zinc telluride (No. 216), tellurium-site nitrogen neighboring zinc-site aluminum; HSE (remark: at or just beyond a band edge in HSE06); acceptor ionization energy (0/−) 2.26 eV; charge-state transition level (0/−) under the CBM -0.02 eV
CsLa2LiO4 (No. 63); r²SCAN; size of the Li NMR quadrupolar coupling C_Q 0.190 MHz; max. NQR freq. (Li) 0.096 MHz; EFG tensor eigenvalue V_zz for La 6.53 ×10²¹ V/m²; quadrupole asymmetry parameter for lanthanum 0.76; size of the La NMR quadrupolar coupling C_Q 32.5 MHz; max. NQR freq. (La) 6.54 MHz
RuIr4 (R-3m); BLYP; DOS within ~0.2 eV of E_F 0.926 states/eV per atom
Ti5NbRu6 (Immm); r²SCAN; avg. Im ε_inter for λ from 800 to 2500 nm 24
Cu2PtZn (No. 59); r²SCAN; absorption cross section per particle volume (C_abs/V) for a small sphere immersed in water, 400 to 700 nm 21 μm²/μm³; absorption cross section per particle volume (C_abs/V) for a small sphere immersed in water, 700 to 1350 nm 4.5 μm²/μm³
Br2H5N (No. 44), at 2 GPa; HSE06+D3 (remark: without LO-TO splitting); maximum zone-center phonon frequency (no LO-TO splitting) 3298 cm-1
La2Pd2Rh (No. 38); r²SCAN; PDOS(E_F) of lanthanum 5d orbitals per eV per atom of La 0.57; PDOS(E_F) of lanthanum 4f orbitals per eV per atom of La 0.055; PDOS(E_F) of rhodium 4d orbitals per eV per atom of Rh 0.37; PDOS(E_F) of palladium 4d orbitals per eV per atom of Pd 0.16
CuGa2Se3Cl (Cm); r²SCAN+rVV10; energy separation between the two highest valence bands 0.23 eV
C16H16O14U (No. 2); r²SCAN+rVV10; 6d-projected electron count per U site in the occupied bands 1.7; VBM-referenced center of mass of the occupied U 6d partial DOS -4.24 eV; 5f-projected electron count per U site in the occupied bands 2.5; VBM-referenced center of mass of the occupied U 5f partial DOS -2.50 eV; 1s-projected electron count per H site in the occupied bands 0.5; VBM-referenced center of mass of the occupied H 1s partial DOS -6.57 eV
CdPSb (No. 160); AM05; V/N 22.8 Å³/atom
ClEuO3Se (No. 62), at 300 K; r²SCAN; median group velocity of heat-carrying phonons along the direction of lowest thermal conductivity 1.6 km s⁻¹; median lifetime of phonons carrying heat along the worst-conducting direction 5.4 ps
La2Cu2GeGa (P-6m2); PET-OMat-S (machine-learned potential); enthalpy of formation -0.54 eV atom⁻¹
Al2PtRh (No. 139); WC; DOS within ~0.2 eV of E_F 0.263 states/eV per atom; ⟨v_F⟩ 8.666 10⁵ m/s
As2BeCs2Rb2 (No. 166); r²SCAN+rVV10; average volume of cesium atoms by Bader partitioning 42.9 Å3; average volume of rubidium atoms by Bader partitioning 32.1 Å3; average volume of beryllium atoms by Bader partitioning 4.9 Å3; average volume of arsenic atoms by Bader partitioning 56.9 Å3
LaAu2ZnGa2 (P-3m1); r²SCAN; EFG tensor eigenvalue V_zz for La -1.38 ×10²¹ V/m²; quadrupole asymmetry parameter for lanthanum 0.00; size of the La NMR quadrupolar coupling C_Q 6.86 MHz; max. NQR freq. (La) 1.47 MHz; EFG tensor eigenvalue V_zz for Zn 0.54 ×10²¹ V/m²; quadrupole asymmetry parameter for zinc 0.00
HgPbS2 (Cm); PBEsol+U (remark: doubtful); average electron effective mass 0.30 m_e
O6SSrZr (No. 149), +3.6% shear strain between [11-20] and [0001]; HSE; calculated direct gap E_g,dir 4.001 eV
Al4As4CdS (No. 160), n-type conduction; r²SCAN + spin-orbit coupling; Seebeck coefficient S at room temperature and doping concentration 1e+18 cm⁻³ -476 μV K⁻¹; Seebeck coefficient S at room temperature and doping concentration 1e+19 cm⁻³ -281 μV K⁻¹; Seebeck coefficient S at room temperature and doping concentration 1e+20 cm⁻³ -115 μV K⁻¹; Seebeck coefficient S at room temperature and doping concentration 1e+21 cm⁻³ -24 μV K⁻¹
AlN2Sc (No. 115), at 8 GPa; r²SCAN; a-axis lattice constant 3.213 Å; lattice parameter c 4.602 Å; density ρ 3.493 g/cm3; mean NN distance 1.941 Å; min. Sc–1NN distance 2.056 Å; maximum first-shell bond length around scandium 2.056 Å
STe2 (No. 4); r²SCAN+rVV10; density ρ 5.20 g/cm3; cohesive energy (E_coh) 2.66 eV atom⁻¹
non-crystalline Ge37As23Se40; r²SCAN+rVV10 (remark: a learned potential made the glass; its conductivities tend to be high); 300 K min. thermal conductivity (Cahill-Pohl) 0.37 W/m·K; high-temperature minimum thermal conductivity (Cahill model) 0.38 W/m·K; longitudinal acoustic (LA) sound velocity v_LA 2.85 km s⁻¹; shear wave velocity 1.60 km s⁻¹
Ni3Pd7 (No. 12); PBEsol+DMFT at 600 K with a fixed double counting; DMFT magnetic-ion character of the band-edge states (lesser of the two edge values, 0 if there is no gap or a broad band defines it) 0.00 %
Mg3Ag3Ga8 (Immm); r²SCAN; average volume of magnesium atoms by Bader partitioning 7.3 Å3; average volume of silver atoms by Bader partitioning 20.7 Å3; average volume of gallium atoms by Bader partitioning 21.0 Å3
AuGe32Si31 (No. 215); r²SCAN; magnetization M 0.00 μ_B/atom
ScRhPtAu (Pmmm); PBEsol+DMFT; maximum long-time d-shell magnetic moment in the paramagnetic phase 0.150 Bohr magnetons; largest instantaneous d-electron local moment 1.189 Bohr magnetons; mass enhancement factor 1.123
BaMg2Sb2 (No. 164), antimony-site tellurium; HSE; charge-state transition level (+/0) referenced to the VBM 1.34 eV; donor ionization energy (+/0) 0.02 eV
non-crystalline 59SnO2·20.5In2O3·20.5MgO; r²SCAN+rVV10 (remark: a learned potential made the glass); high-frequency dielectric constant ε_∞ 4.13; static relative permittivity 14.7
Co3CuTaTi (No. 160), +2.4% uniaxial strain along [0001]; GGA-PBEsol; calculated energy gap 0.00 eV
ClO4PrS (No. 14), (010)-oriented surface, O (out of SO2) termination above Cl, SO (out of SO2), O, O, Pr, Pr, O, O and SO2, from the bulk band edges; r²SCAN (remark: 4f levels left out); surface ionisation energy 8.87 eV
Mn3Sn (No. 194); BLYP; speed of sound for longitudinal waves 4.19 km s⁻¹; shear wave velocity 2.26 km s⁻¹; Debye temperature 301 K
GaIr4Y4 (No. 12); r²SCAN; lightness in the CIE L*a*b* color space 77; CIELAB a* (+ red, − green) 1; b* value 2; chroma in the CIE L*a*b* colour space 2
CrCs2PdS4 (No. 70); r²SCAN+rVV10; magnetization M 0.00 μ_B/atom